Simulation summary

1. tetragonal AgZn₂GaS₄ in I-42m: HSE06 E_f -0.8 eV per atom
2. Ba2Ni2PdO5 in I-4m2: HSE06 computed band gap 2.4 eV
3. BaSi2P2 in P42mc, O on P's site, in the growth that favours it most: r2SCAN with HSE06 band edges E_form at the VBM (q = +1) 0.96 eV, E_form at the VBM (q = -1) 3.12 eV
4. tetragonal MgIr₈ in I4/mmm: PBEsol volume 14 Å^3/atom
5. tetragonal Ba₄SrCa₃ in P4/mmm: MS-PBEl DOS near EF (about ±0.4 eV) 1.552 states/eV per atom
6. tetragonal Y₃RuZn₂ in P4/mmm: rev-vdW-DF2 volume 22 Å^3/atom
7. rhombohedral MnCr₂TiO₆ in R3: r2SCAN+U magnitude of CQ(Ti) 18.3 MHz, maximum titanium nuclear quadrupole resonance (NQR) frequency 3.93 MHz
8. orthorhombic BaY₂O₄ in Cmcm: HSE06 frequency of the lowest Γ-point optical mode (negative values denote imaginary frequencies) 57.88 1/cm
9. orthorhombic EuAuIn₂ in Cmcm, europium-151 Mössbauer spectra: r²SCAN Eu IS vs. EuF₃ -9.7 mm/s, Eu quadrupole coupling constant 11.58 mm/s, electric field gradient Vzz at Eu 9.21 ×10²¹ V/m², (Vxx − Vyy)/Vzz at the Eu site 0.58
10. BaCa2F7 in C2/m: r²SCAN separation of the valence-band edges of the two spin channels 0.19 eV
11. Bi2O2(SeO4) in Ccce, at 300 K: r²SCAN phonon frequency below which 50% of the heat is carried 69 1/cm, phonon frequency below which 90% of the heat is carried 296 1/cm
12. hexagonal N in P6₃/mmc, at 1 GPa: HSE06+D3 optical absorption threshold at 10 per micron 9.920 eV, R at 589 nm 2.638 %, refractive index at 589 nm 1.388, optical constant k at λ = 589 nm 0.000, refractive index at 193 nm 1.470, optical constant k at λ = 193 nm 0.000 [experiment: N2 (solid) at ambient pressure: refractive index = 1.22 (4 K)]
13. tetragonal Hf₄ZnGe in P4/mcc: r²SCAN resistivity–mean free path product along the worst axis 21.6 ×10⁻¹⁶ Ω m²
14. tetragonal TaPd₁₄Cu in P4/mmm: r²SCAN real permittivity ε′ at 633 nm -12, imaginary part of the dielectric constant at a wavelength of 633 nm 23
15. tetragonal Ru₂HfGa in P4/mmm: r²SCAN bare conduction-electron plasma energy Ep 5.09 eV, minimum Drude plasma frequency over polarization directions 4.57 eV, ħω of the lowest plasmon 16.77 eV, solar absorptance αs (opaque) 50 %, visible transmittance T_vis at a film thickness of 10 nm 28 %, width of the energy range where the principal components of Re ε differ in sign 0.00 eV
16. zinc aluminate (111) [Fd-3m] grown on ScAlN₂(100) [Pmc2₁] [wurtzite (11-20)]: r2SCAN+rVV10 shortest interatomic distance across the interface 1.75 Å
17. trigonal KTlRhF₆ in P312: r²SCAN energy above the ground-state hull 66 meV per atom, atomisation energy per atom 3.65 eV per atom, ρ 4.65 g/cm^3, DFT+SOC formation energy -2.116 eV per atom
18. CdCl2-type NiO₂, 2D slab, 1 layer: r2SCAN+D3(BJ) electron effective mass 0.99 m_e
19. vanadium nitride (100) [Fm-3m]/aluminum phosphide (100) [F-43m]: r2SCAN+rVV10 with HSE06 band edges (remark: this method failed a lab check: a barrier's change between two metals on one substrate) n-SBH 1.06 eV, p-SBH 1.20 eV
20. monoclinic C₄H₅F₂NO₂ in P2₁/c: r2SCAN+rVV10 elastic tensor component C46 1.9 GPa
21. monoclinic BaWTeO₅F₂ in P2₁/c: r²SCAN electric field gradient Vzz at Ba -7.39 ×10²¹ V/m², (Vxx − Vyy)/Vzz at the Ba site 0.66, magnitude of CQ(Ba) 42.2 MHz, maximum barium nuclear quadrupole resonance (NQR) frequency 22.6 MHz, electric field gradient Vzz at W 12.3 ×10²¹ V/m², (Vxx − Vyy)/Vzz at the W site 0.51
22. orthorhombic NbFeIrNi in Pmmm, spins parallel: MS0 DOS near EF (about ±0.4 eV) 0.510 states/eV per atom, spin polarization P close to the Fermi level -23.96 %, largest local spin magnetic moment μ_spin 1.773 μB
23. orthorhombic Sr₂Fe₂F₁₀·H₂O in Cmce: r2SCAN+U density of states effective mass for electrons 47 m_e, 300 K effective density of conduction-band states NC 8e+21 cm⁻³, energy separation to the next conduction band of the same spin 0.00 eV, hole effective mass mp* 17 m_e, density-of-states mass md* for holes 11 m_e, VB effective density of states at room temperature 8.6e+20 cm⁻³
24. cubic ZrC, +1% uniaxial strain along [111]: rev-vdW-DF2 frequency of the lowest Γ-point optical mode (negative values denote imaginary frequencies) 417.9 1/cm